We ran r²SCAN on Zr5Si2Bi (I4/mcm) and found that its elastic constant C11 is 248 GPa, its elastic constant C12 is 60.9 GPa, its elastic constant C13 is 80.6 GPa, its elastic constant C33 is 165 GPa, its elastic constant C44 is 69.7 GPa and its elastic constant C66 is 76.8 GPa. When Rh5Pt6Zn (No. 71) is calculated with r²SCAN, the formation enthalpy is -0.1 eV/atom. When MgZn4Te5 (No. 156) (300 K) is calculated with r2SCAN+rVV10, the median phonon MFP for thermal transport is 270 nm, the median group velocity of heat-carrying phonons is 1.9 km s⁻¹ and the median relaxation time τ of the heat carriers is 160 ps. When conduction-band electrons in itsiite (Ba2CaSi4B2O14) is calculated with HSE06 + spin-orbit coupling, the maximum S²σ/τ at 300 K is 3.0 ×10¹⁰ W/(m K² s), the maximum S²σ/τ at 600 K is 8.2 ×10¹⁰ W/(m K² s) and the maximum S²σ/τ at 900 K is 14 ×10¹⁰ W/(m K² s).